Calculated properties

With r²SCAN, we obtain for MgNi₄P₃ in No. 123 a nickel 3d density of states at the Fermi energy per eV per nickel atom of 0.63 and a phosphorus 3p density of states at the Fermi energy per eV per phosphorus atom of 0.39.
Calculations on Y₆TeSe₅ in No. 12 with r2SCAN+rVV10 yield an yttrium 4d density of states at the Fermi energy per eV per yttrium atom of 0.70, a tellurium 5s density of states at the Fermi energy per eV per tellurium atom of 0.006, a tellurium 5p density of states at the Fermi energy per eV per tellurium atom of 0.080 and a selenium 4p density of states at the Fermi energy per eV per selenium atom of 0.063.
Calculations on ordered Zr₃In₀.₇₅Ga₀.₂₅ in No. 123 with r²SCAN yield a zirconium 4d density of states at the Fermi energy per eV per zirconium atom of 0.77, an indium 5s density of states at the Fermi energy per eV per indium atom of 0.013, an indium 5p density of states at the Fermi energy per eV per indium atom of 0.20, a gallium 4s density of states at the Fermi energy per eV per gallium atom of 0.015 and a gallium 4p density of states at the Fermi energy per eV per gallium atom of 0.20.
With r²SCAN, we obtain for Zr2TaPd in P4/mmm a zirconium 4d density of states at the Fermi energy per eV per zirconium atom of 0.68, a tantalum 5d density of states at the Fermi energy per eV per tantalum atom of 1.12 and a palladium 4d density of states at the Fermi energy per eV per palladium atom of 0.18.
Calculations on Ba₈Rh₃S in No. 166 with r2SCAN+rVV10 yield a barium 5d density of states at the Fermi energy per eV per barium atom of 0.51, a rhodium 4d density of states at the Fermi energy per eV per rhodium atom of 0.090 and a sulfur 3p density of states at the Fermi energy per eV per sulfur atom of 0.14.
With r²SCAN, we obtain for ordered In₀.₂Ga₀.₄Al₀.₄ in No. 127 an indium 5s density of states at the Fermi energy per eV per indium atom of 0.098, an indium 5p density of states at the Fermi energy per eV per indium atom of 0.33, a gallium 4s density of states at the Fermi energy per eV per gallium atom of 0.11, a gallium 4p density of states at the Fermi energy per eV per gallium atom of 0.25 and an aluminum 3p density of states at the Fermi energy per eV per aluminum atom of 0.27.
With r²SCAN, we obtain for Sr2YPd4Sn3 in P-4m2 a strontium 4d density of states at the Fermi energy per eV per strontium atom of 0.43, an yttrium 4d density of states at the Fermi energy per eV per yttrium atom of 0.57, a palladium 4d density of states at the Fermi energy per eV per palladium atom of 0.21, a tin 5s density of states at the Fermi energy per eV per tin atom of 0.040 and a tin 5p density of states at the Fermi energy per eV per tin atom of 0.55.
Calculations on Y₃ScSn₂ in No. 72 with r²SCAN yield an yttrium 4d density of states at the Fermi energy per eV per yttrium atom of 0.78, a scandium 3d density of states at the Fermi energy per eV per scandium atom of 0.70, a tin 5s density of states at the Fermi energy per eV per tin atom of 0.006 and a tin 5p density of states at the Fermi energy per eV per tin atom of 0.22.